First-principles data

Q: What does DFT (LDA) give for Ca6AsP2I3 in C2/m?
A: The hole effective mass m_h* harmonically averaged over directions is 0.601 m0.

Q: What does BLYP give for ordered Sc₀.₅Al₀.₅N in R3m, no. 160 (remark: doubtful)?
A: The hole effective mass m_h* harmonically averaged over directions is 4.084 m0.

Q: What does DFT-PBE give for Cs4I3Br in Im-3m?
A: The hole effective mass m_h* harmonically averaged over directions is 0.907 m0, the Voigt–Reuss–Hill shear modulus is 8.72 GPa, the Hill Young's modulus E_H is 22.14 GPa, the highest Gamma-point phonon wavenumber of the calculated cell is 78.05 cm-1, the energy relative to the composition-weighted average of CsBr and CsI in their Pm3̄m forms is 11.95 meV/atom and the Poisson's ratio (Hill) is 0.269.

Q: What does DFT-PBE give for LaNaOS in P4/nmm (remark: doubtful)?
A: The hole effective mass m_h* harmonically averaged over directions is 0.804 m0.